We ran HSE06 + SOC on conduction electrons in lanthanum diselenide in P2₁/c, monoclinic and found that its thermoelectric power (TEP) at 900 K with doping of 1e+18 per cubic centimetre is -21 μV/K, its thermoelectric power (TEP) at 900 K with doping of 1e+19 per cubic centimetre is -295 μV/K and its thermoelectric power (TEP) at 900 K with doping of 1e+20 per cubic centimetre is -142 μV/K.
When conduction electrons in KZnB₃O₆ in P1̄, triclinic is calculated with r2SCAN + SOC, the thermoelectric power (TEP) at 900 K with doping of 1e+18 per cubic centimetre is -570 μV/K, the thermoelectric power (TEP) at 900 K with doping of 1e+19 per cubic centimetre is -372 μV/K and the thermoelectric power (TEP) at 900 K with doping of 1e+20 per cubic centimetre is -185 μV/K.
When holes in rhombohedral BiAlO3 in R3c is calculated with r2SCAN + SOC, the thermoelectric power (TEP) at 900 K with doping of 1e+18 per cubic centimetre is 873 μV/K, the thermoelectric power (TEP) at 900 K with doping of 1e+19 per cubic centimetre is 675 μV/K, the thermoelectric power (TEP) at 900 K with doping of 1e+20 per cubic centimetre is 477 μV/K and the thermoelectric power (TEP) at 900 K with doping of 1e+21 per cubic centimetre is 279 μV/K.
When holes in HoMgIn in P6̄2m, hexagonal is calculated with HSE06, the thermoelectric power (TEP) at 900 K with doping of 1e+18 per cubic centimetre is -27 μV/K, the thermoelectric power (TEP) at 900 K with doping of 1e+19 per cubic centimetre is -26 μV/K, the thermoelectric power (TEP) at 900 K with doping of 1e+20 per cubic centimetre is -25 μV/K and the thermoelectric power (TEP) at 900 K with doping of 1e+21 per cubic centimetre is 25 μV/K.
We ran r2SCAN + SOC on electrons in Pb2(HF2)(PF6)F2 in P-1 and found that its thermoelectric power (TEP) at 900 K with doping of 1e+18 per cubic centimetre is -811 μV/K, its thermoelectric power (TEP) at 900 K with doping of 1e+19 per cubic centimetre is -612 μV/K, its thermoelectric power (TEP) at 900 K with doping of 1e+20 per cubic centimetre is -414 μV/K and its thermoelectric power (TEP) at 900 K with doping of 1e+21 per cubic centimetre is -214 μV/K.
When holes in hexagonal zinc telluride in P6₃mc, hexagonal is calculated with HSE06 + SOC, the thermoelectric power (TEP) at 900 K with doping of 1e+18 per cubic centimetre is 598 μV/K, the thermoelectric power (TEP) at 900 K with doping of 1e+19 per cubic centimetre is 402 μV/K, the thermoelectric power (TEP) at 900 K with doping of 1e+20 per cubic centimetre is 217 μV/K and the thermoelectric power (TEP) at 900 K with doping of 1e+21 per cubic centimetre is 74 μV/K.
When conduction electrons in C₇H₇MgNO₆ in C2/c, monoclinic is calculated with r2SCAN + SOC, the thermoelectric power (TEP) at 900 K with doping of 1e+18 per cubic centimetre is -791 μV/K, the thermoelectric power (TEP) at 900 K with doping of 1e+19 per cubic centimetre is -592 μV/K, the thermoelectric power (TEP) at 900 K with doping of 1e+20 per cubic centimetre is -394 μV/K and the thermoelectric power (TEP) at 900 K with doping of 1e+21 per cubic centimetre is -195 μV/K.
We ran HSE06 + SOC on holes in CuBeGaSe₃ in Cm, monoclinic and found that its thermoelectric power (TEP) at 900 K with doping of 1e+18 per cubic centimetre is 662 μV/K, its thermoelectric power (TEP) at 900 K with doping of 1e+19 per cubic centimetre is 464 μV/K, its thermoelectric power (TEP) at 900 K with doping of 1e+20 per cubic centimetre is 266 μV/K and its thermoelectric power (TEP) at 900 K with doping of 1e+21 per cubic centimetre is 86 μV/K.
When holes in grossite (calcium dialuminate) is calculated with r2SCAN + SOC (remark: The holes are so heavy that they may hop rather than move in bands, which the calculation assumes), the thermoelectric power (TEP) at 900 K with doping of 1e+18 per cubic centimetre is 843 μV/K, the thermoelectric power (TEP) at 900 K with doping of 1e+19 per cubic centimetre is 645 μV/K, the thermoelectric power (TEP) at 900 K with doping of 1e+20 per cubic centimetre is 446 μV/K and the thermoelectric power (TEP) at 900 K with doping of 1e+21 per cubic centimetre is 247 μV/K.
We ran HSE06 + SOC on holes in AgCN4H4 in P-1 and found that its thermoelectric power (TEP) at 900 K with doping of 1e+18 per cubic centimetre is 714 μV/K, its thermoelectric power (TEP) at 900 K with doping of 1e+19 per cubic centimetre is 516 μV/K, its thermoelectric power (TEP) at 900 K with doping of 1e+20 per cubic centimetre is 319 μV/K and its thermoelectric power (TEP) at 900 K with doping of 1e+21 per cubic centimetre is 134 μV/K.
When electrons in PbSe3 in P21/m is calculated with HSE06 + SOC, the thermoelectric power (TEP) at 900 K with doping of 1e+18 per cubic centimetre is 84 μV/K, the thermoelectric power (TEP) at 900 K with doping of 1e+19 per cubic centimetre is -52 μV/K, the thermoelectric power (TEP) at 900 K with doping of 1e+20 per cubic centimetre is -212 μV/K and the thermoelectric power (TEP) at 900 K with doping of 1e+21 per cubic centimetre is -106 μV/K.
When holes in wadsleyite (Mg2SiO4) in Imma is calculated with r2SCAN + SOC, the thermoelectric power (TEP) at 900 K with doping of 1e+18 per cubic centimetre is 767 μV/K, the thermoelectric power (TEP) at 900 K with doping of 1e+19 per cubic centimetre is 569 μV/K, the thermoelectric power (TEP) at 900 K with doping of 1e+20 per cubic centimetre is 370 μV/K and the thermoelectric power (TEP) at 900 K with doping of 1e+21 per cubic centimetre is 170 μV/K.
We ran r2SCAN + SOC on holes in rubidium hydroxide in Cmc2₁, orthorhombic and found that its thermoelectric power (TEP) at 900 K with doping of 1e+18 per cubic centimetre is 855 μV/K, its thermoelectric power (TEP) at 900 K with doping of 1e+19 per cubic centimetre is 657 μV/K, its thermoelectric power (TEP) at 900 K with doping of 1e+20 per cubic centimetre is 459 μV/K and its thermoelectric power (TEP) at 900 K with doping of 1e+21 per cubic centimetre is 270 μV/K.
We ran HSE06 + SOC on holes in ordered Zr₀.₅Ti₀.₅Se₂ in P2/m, monoclinic and found that its thermoelectric power (TEP) at 900 K with doping of 1e+18 per cubic centimetre is 74 μV/K, its thermoelectric power (TEP) at 900 K with doping of 1e+19 per cubic centimetre is 120 μV/K, its thermoelectric power (TEP) at 900 K with doping of 1e+20 per cubic centimetre is 187 μV/K and its thermoelectric power (TEP) at 900 K with doping of 1e+21 per cubic centimetre is 77 μV/K.
When holes in BaAl₂Ti₂O₈ in P3̄, trigonal is calculated with r2SCAN + SOC, the thermoelectric power (TEP) at 900 K with doping of 1e+18 per cubic centimetre is 879 μV/K, the thermoelectric power (TEP) at 900 K with doping of 1e+19 per cubic centimetre is 681 μV/K, the thermoelectric power (TEP) at 900 K with doping of 1e+20 per cubic centimetre is 482 μV/K and the thermoelectric power (TEP) at 900 K with doping of 1e+21 per cubic centimetre is 284 μV/K.
We ran HSE06 + SOC on conduction electrons in IrSbSe₄ in C2/m, monoclinic and found that its thermoelectric power (TEP) at 900 K with doping of 1e+18 per cubic centimetre is -318 μV/K, its thermoelectric power (TEP) at 900 K with doping of 1e+19 per cubic centimetre is -560 μV/K, its thermoelectric power (TEP) at 900 K with doping of 1e+20 per cubic centimetre is -372 μV/K and its thermoelectric power (TEP) at 900 K with doping of 1e+21 per cubic centimetre is -179 μV/K.
When conduction electrons in Bi₃O₃S in R3̄, rhombohedral is calculated with HSE06 + SOC, the thermoelectric power (TEP) at 900 K with doping of 1e+18 per cubic centimetre is 1 μV/K, the thermoelectric power (TEP) at 900 K with doping of 1e+19 per cubic centimetre is 1 μV/K, the thermoelectric power (TEP) at 900 K with doping of 1e+20 per cubic centimetre is 0 μV/K and the thermoelectric power (TEP) at 900 K with doping of 1e+21 per cubic centimetre is -7 μV/K.
We ran r2SCAN + SOC on holes in lithium ammonium monofluorophosphate in P2₁/c, monoclinic (remark: The holes are so heavy that they may hop rather than move in bands, which the calculation assumes) and found that its thermoelectric power (TEP) at 900 K with doping of 1e+18 per cubic centimetre is 888 μV/K, its thermoelectric power (TEP) at 900 K with doping of 1e+19 per cubic centimetre is 690 μV/K, its thermoelectric power (TEP) at 900 K with doping of 1e+20 per cubic centimetre is 491 μV/K and its thermoelectric power (TEP) at 900 K with doping of 1e+21 per cubic centimetre is 291 μV/K.
When conduction electrons in YAlS₃ in Pnma, orthorhombic is calculated with HSE06 + SOC, the thermoelectric power (TEP) at 900 K with doping of 1e+18 per cubic centimetre is -752 μV/K, the thermoelectric power (TEP) at 900 K with doping of 1e+19 per cubic centimetre is -554 μV/K, the thermoelectric power (TEP) at 900 K with doping of 1e+20 per cubic centimetre is -356 μV/K and the thermoelectric power (TEP) at 900 K with doping of 1e+21 per cubic centimetre is -165 μV/K.
When holes in Ba₂ZnS₃ in Pnma, orthorhombic is calculated with r2SCAN + SOC, the thermoelectric power (TEP) at 900 K with doping of 1e+18 per cubic centimetre is 722 μV/K, the thermoelectric power (TEP) at 900 K with doping of 1e+19 per cubic centimetre is 524 μV/K, the thermoelectric power (TEP) at 900 K with doping of 1e+20 per cubic centimetre is 328 μV/K and the thermoelectric power (TEP) at 900 K with doping of 1e+21 per cubic centimetre is 150 μV/K.
We ran HSE06 + SOC on holes in TiSn₇O₁₆ in Immm, orthorhombic and found that its thermoelectric power (TEP) at 900 K with doping of 1e+18 per cubic centimetre is 692 μV/K, its thermoelectric power (TEP) at 900 K with doping of 1e+19 per cubic centimetre is 494 μV/K, its thermoelectric power (TEP) at 900 K with doping of 1e+20 per cubic centimetre is 298 μV/K and its thermoelectric power (TEP) at 900 K with doping of 1e+21 per cubic centimetre is 119 μV/K.
When conduction electrons in niobium phosphide in I4₁md, tetragonal is calculated with r2SCAN + SOC (remark: The undoped crystal's own electrons and holes change the coefficient by 10 μV/K or more up to 10²⁰ per cm³ at 300 K, up to 10²¹ at 600 K and up to 10²¹ at 900 K, and the second set's often at heavier doping and lower temperature too. Those values hang on the overlap, and on giving electrons and holes the same relaxation time. r2SCAN can close a real gap. HSE06 gives these bands no gap), the thermoelectric power (TEP) at 900 K with doping of 1e+18 per cubic centimetre is -13 μV/K, the thermoelectric power (TEP) at 900 K with doping of 1e+19 per cubic centimetre is -14 μV/K, the thermoelectric power (TEP) at 900 K with doping of 1e+20 per cubic centimetre is -28 μV/K and the thermoelectric power (TEP) at 900 K with doping of 1e+21 per cubic centimetre is -87 μV/K.
When conduction electrons in ordered In₀.₁₂₅Ga₀.₈₇₅N in Cm, monoclinic is calculated with HSE06 + SOC, the thermoelectric power (TEP) at 900 K with doping of 1e+18 per cubic centimetre is -425 μV/K, the thermoelectric power (TEP) at 900 K with doping of 1e+19 per cubic centimetre is -233 μV/K and the thermoelectric power (TEP) at 900 K with doping of 1e+20 per cubic centimetre is -84 μV/K.
We ran r2SCAN + SOC on conduction electrons in Sc₂OSe₂ in C2/m, monoclinic and found that its thermoelectric power (TEP) at 900 K with doping of 1e+18 per cubic centimetre is -684 μV/K, its thermoelectric power (TEP) at 900 K with doping of 1e+19 per cubic centimetre is -488 μV/K, its thermoelectric power (TEP) at 900 K with doping of 1e+20 per cubic centimetre is -292 μV/K and its thermoelectric power (TEP) at 900 K with doping of 1e+21 per cubic centimetre is -112 μV/K.
When holes in Bi6SeO12 in R-3 is calculated with HSE06 + SOC, the thermoelectric power (TEP) at 900 K with doping of 1e+18 per cubic centimetre is 772 μV/K, the thermoelectric power (TEP) at 900 K with doping of 1e+19 per cubic centimetre is 574 μV/K, the thermoelectric power (TEP) at 900 K with doping of 1e+20 per cubic centimetre is 376 μV/K and the thermoelectric power (TEP) at 900 K with doping of 1e+21 per cubic centimetre is 182 μV/K.
When holes in α-strontium pyrovanadate is calculated with HSE06 + SOC (remark: The holes are so heavy that they may hop rather than move in bands, which the calculation assumes), the thermoelectric power (TEP) at 900 K with doping of 1e+18 per cubic centimetre is 854 μV/K, the thermoelectric power (TEP) at 900 K with doping of 1e+19 per cubic centimetre is 656 μV/K, the thermoelectric power (TEP) at 900 K with doping of 1e+20 per cubic centimetre is 458 μV/K and the thermoelectric power (TEP) at 900 K with doping of 1e+21 per cubic centimetre is 259 μV/K.
When holes in trigonal potassium hexafluorogermanate is calculated with HSE06 + SOC (remark: The holes are so heavy that they may hop rather than move in bands, which the calculation assumes), the thermoelectric power (TEP) at 900 K with doping of 1e+18 per cubic centimetre is 942 μV/K, the thermoelectric power (TEP) at 900 K with doping of 1e+19 per cubic centimetre is 744 μV/K, the thermoelectric power (TEP) at 900 K with doping of 1e+20 per cubic centimetre is 545 μV/K and the thermoelectric power (TEP) at 900 K with doping of 1e+21 per cubic centimetre is 346 μV/K.
When electrons in SrCaTi2O6 in Pmc21 is calculated with r2SCAN + SOC, the thermoelectric power (TEP) at 900 K with doping of 1e+18 per cubic centimetre is -789 μV/K, the thermoelectric power (TEP) at 900 K with doping of 1e+19 per cubic centimetre is -591 μV/K, the thermoelectric power (TEP) at 900 K with doping of 1e+20 per cubic centimetre is -394 μV/K and the thermoelectric power (TEP) at 900 K with doping of 1e+21 per cubic centimetre is -206 μV/K.
We ran r2SCAN + SOC on conduction electrons in ordered AlSb₀.₅As₀.₅ in I4̄2d, tetragonal and found that its thermoelectric power (TEP) at 900 K with doping of 1e+18 per cubic centimetre is -630 μV/K, its thermoelectric power (TEP) at 900 K with doping of 1e+19 per cubic centimetre is -432 μV/K, its thermoelectric power (TEP) at 900 K with doping of 1e+20 per cubic centimetre is -242 μV/K and its thermoelectric power (TEP) at 900 K with doping of 1e+21 per cubic centimetre is -101 μV/K.
We ran HSE06 + SOC on holes in Rb₂Pd(NO₂)₂Cl₂ in Cmce, orthorhombic and found that its thermoelectric power (TEP) at 900 K with doping of 1e+18 per cubic centimetre is 765 μV/K, its thermoelectric power (TEP) at 900 K with doping of 1e+19 per cubic centimetre is 566 μV/K, its thermoelectric power (TEP) at 900 K with doping of 1e+20 per cubic centimetre is 367 μV/K and its thermoelectric power (TEP) at 900 K with doping of 1e+21 per cubic centimetre is 157 μV/K.
When holes in RuGa₃ in P4₂/mnm, tetragonal is calculated with HSE06 + SOC, the thermoelectric power (TEP) at 900 K with doping of 1e+18 per cubic centimetre is 420 μV/K, the thermoelectric power (TEP) at 900 K with doping of 1e+19 per cubic centimetre is 440 μV/K, the thermoelectric power (TEP) at 900 K with doping of 1e+20 per cubic centimetre is 258 μV/K and the thermoelectric power (TEP) at 900 K with doping of 1e+21 per cubic centimetre is 121 μV/K.
When holes in WO(P₂O₇) in C2/m, monoclinic is calculated with HSE06 + SOC (remark: The holes are so heavy that they may hop rather than move in bands, which the calculation assumes), the thermoelectric power (TEP) at 900 K with doping of 1e+18 per cubic centimetre is 778 μV/K, the thermoelectric power (TEP) at 900 K with doping of 1e+19 per cubic centimetre is 579 μV/K, the thermoelectric power (TEP) at 900 K with doping of 1e+20 per cubic centimetre is 380 μV/K and the thermoelectric power (TEP) at 900 K with doping of 1e+21 per cubic centimetre is 175 μV/K.